Calculated properties

DFT-r2SCAN predicts that SnGd2S5 (Pbam, orthorhombic) has an electrons per atom (filled shells, Gd 5d) of 1.8, an electrons per atom (filled shells, Gd 4f) of 7.1, a band centre from the valence band top (filled shells, Gd 4f) of -4.85 eV, an electrons per atom (filled shells, Sn 5s) of 1.2, a band centre from the valence band top (filled shells, Sn 5s) of -8.18 eV and an electrons per atom (filled shells, Sn 5p) of 1.9.
DFT-PBEsol gives Ni7Co (Fm-3m, cubic) a density of states within about 0.2 eV of the Fermi level of 1.562 states/eV per atom, a spin polarisation near the Fermi level of -80.60 % and a largest spin moment on one atom of 1.682 μB.